Simulation summary

Formula & Space group & Method & Result \\
\hline
SrThN2 & R-3m & r²SCANh & cell volume V (hexagonal axes, Z = 3) 218.6 Å³ \\
SnGe3O4 & I4mm & r²SCAN+rVV10 & cell volume V 233.3 Å³; number of formula units Z 2 \\
TlZnInCl6 & P312 & DFT (r2SCAN) & cell volume V (Z = 1) 259.6 Å³ \\
Cd4TeSe3 & P-43m & PET-OMAD-S (machine-learned potential) & cell volume V 236.8 Å³; number of formula units Z 1 \\
Sn5C4Ge & I-4 & hybrid DFT (HSE06) & cell volume V 358.5 Å³; number of formula units Z 2 \\
double perovskite Ba2ScNbO6 & - & DFT-PBEsol & cell volume V 553.7 Å³; number of formula units Z 4 \\
Sc2MnNbO7 & Cm & DFT (r2SCAN) & cell volume V 296.6 Å³; number of formula units Z 2 \\
Au8Zn2Sn & C2/m & SevenNet-l3i5 (machine-learned potential) & cell volume V (Z = 2) 399.2 Å³; volume per atom 18.15 Å³ \\
Ba(IO3)2·H2O & C2/c & B3LYP & cell volume V 775.2 Å³; number of formula units Z 4 \\
Na2MnO2 & P-3m1 & DFT-PBEsol & cell volume V 70.78 Å³; number of atoms in the cell 5 \\
CaBC5 & Amm2 & DFT (r2SCAN) & cell volume V 151.8 Å³; number of formula units Z 2; volume per atom 10.84 Å³ \\
Tl2Sn2S5 & C2/c & r²SCAN+rVV10 & cell volume V (36 atoms) 934.6 Å³; volume per atom 25.96 Å³ \\
Mn4SeS3 & P-6m2 & DFT (r2SCAN) & cell volume V 141.6 Å³; number of formula units Z 1; volume per atom 17.70 Å³ \\
Tc3Mn2C & P4132 & DFT (r2SCAN) & cell volume V (24 atoms) 300.2 Å³ \\
YCuSi & P63/mmc & DFT (r2SCAN) & cell volume V 111.7 Å³; number of atoms in the cell 6 \\
Rb2PtF4Cl2 & I4/mmm & DFT (LDA) & cell volume V (Z = 2) 327.4 Å³ \\
LiZnPO4 & R3 & DFT (r2SCAN) & cell volume V (hexagonal axes) 1467 Å³; number of atoms in the cell 126 \\
MgZnSe2 & P1 & DFT (r2SCAN) & cell volume V 195.6 Å³; number of formula units Z 2 \\
WZ AlAs & - & RPBE & cell volume V 97.46 Å³; number of atoms in the cell 4; volume per atom 24.37 Å³ \\
NdZnIn & P63/mmc & DFT (r2SCAN) & cell volume V (6 atoms) 146.8 Å³ \\
KSb4I12Br7Cl24 & P1 & rev-vdW-DF2 & cell volume V (Z = 1) 1594 Å³; volume per atom 33.20 Å³ \\
LiMgVF7 & Imma & r²SCAN+U & cell volume V (40 atoms) 533.6 Å³ \\
ordered Sn0.375Si0.625 & R3m & PET-OMAD-S (machine-learned potential) & cell volume V (hexagonal axes) 601.0 Å³; number of atoms in the cell 24 \\
Pb2WO5 & C2/m & SevenNet-l3i5 (machine-learned potential) & cell volume V (32 atoms) 603.6 Å³ \\
NiOsSi & Pnma & DFT (r2SCAN) & cell volume V 143.4 Å³; number of atoms in the cell 12 \\
Ti2WB6 & R-3m & PET-OMat-S (machine-learned potential) & cell volume V (hexagonal axes) 231.6 Å³; number of formula units Z 3 \\
CuSiBiS & R3m & MACE-MPA-0+D3(BJ) (machine-learned potential) & cell volume V (hexagonal axes) 269.8 Å³; number of atoms in the cell 12 \\
Ti2Al3Co3 & R-3m & PET-OMat-S (machine-learned potential) & cell volume V (hexagonal axes) 643.7 Å³; number of atoms in the cell 48; volume per atom 13.41 Å³ \\
Cs2K3Li3BaMgNi2As4S4 & P-1 & r²SCANh & cell volume V 1007 Å³; number of formula units Z 2 \\
HP3-SiS2 & - & DFT (r2SCAN) & cell volume V 267.2 Å³; number of atoms in the cell 12 \\
ordered In0.75Ga0.25S & Cmcm & SevenNet-0 (machine-learned potential) & cell volume V (32 atoms) 820.3 Å³; volume per atom 25.63 Å³ \\
In8Al8SbAs15 & P2221 & r²SCAN+rVV10 & cell volume V 1636 Å³; number of atoms in the cell 64; volume per atom 25.57 Å³ \\